First-principles data

At the HSE06+D3 level, SbF3 (space group Ama2) (at 2 GPa) shows a lowest q = 0 optical phonon frequency ν_opt (minus sign if imaginary) of 73.97 cm-1.
According to DFT-r2SCAN, WMoIrAl (space group F-43m) has a lowest q = 0 optical phonon frequency ν_opt (minus sign if imaginary) of 134.4 cm-1.
According to DFT-HSE06, cubic MnZrF6 (space group Fm-3m) (-1% biaxial strain in the (001) plane) has a lowest q = 0 optical phonon frequency ν_opt (minus sign if imaginary) of -45.75 cm-1.
At the PET-OMat-S (machine-learned potential) level, Zn5Ge (space group C2/m) (on the lattice of Pd5Ge) shows a lowest q = 0 optical phonon frequency ν_opt (minus sign if imaginary) of -53.71 cm-1.